Computed values

Pd₃V in Fmmm, no. 69 / PBEsol+DMFT / electronic specific-heat coefficient γ 16.036 mJ/(mol K²)
V₂ZrC₂ in Immm, no. 71 / PBEsol+DMFT / electronic specific-heat coefficient γ 4.795 mJ/(mol K²)
Ir₈Mn in I4/mmm, no. 139 / PBEsol+DMFT / electronic specific-heat coefficient γ 33.606 mJ/(mol K²)
Zn₂RuY₃ in P4/mmm, no. 123 / PBEsol+DMFT / electronic specific-heat coefficient γ 12.036 mJ/(mol K²)
CoY₂Si₂ in C2/m, no. 12 / PBEsol+DMFT / electronic specific-heat coefficient γ 14.770 mJ/(mol K²)
NiCo₂ in P-3m1, no. 164 / PBEsol+DMFT / electronic specific-heat coefficient γ 43.05 mJ/(mol K²)
Ti5Co3 in P4/mmm / PBEsol+DMFT / electronic specific-heat coefficient γ 27.920 mJ/(mol K²)
CoTaZrSi₂ in I-4m2, no. 119 / PBEsol+DMFT / electronic specific-heat coefficient γ 25.430 mJ/(mol K²)
ordered Hf₀.₅Ti₀.₅N in I4₁/amd, no. 141 / PBEsol+DMFT / electronic specific-heat coefficient γ 2.108 mJ/(mol K²)
Co4Pt3 in I4/mmm / PBEsol+DMFT / electronic specific-heat coefficient γ 166.11 mJ/(mol K²)
Zr5Mn4Ru in P4/mmm, on the lattice of Nb5Mn4Ru / PBEsol+DMFT / electronic specific-heat coefficient γ 27.01 mJ/(mol K²)
AuCoCaSiGe in P-4m2, no. 115, superlattice with a 4 + 4 repeat / PBEsol+DMFT / electronic specific-heat coefficient γ 24.100 mJ/(mol K²)